First-principles data

[DFT (r2SCAN)] GeSi2O6 (P3212): volume = 12.9 Å³ per atom
[r2SCAN+U shifted to the HSE06 gap] Na2ZnMnO4 (P2/m): calculated absorption threshold measured from the band-gap energy = 0.77 eV, direct absorption onset at α = 10 μm⁻¹ = 3.98 eV, absorption coefficient at 589 nm from direct transitions = 0.00 per μm, ideal solar conversion efficiency of a 0.5 micron thick PV cell without phonon-assisted absorption = 3.4 %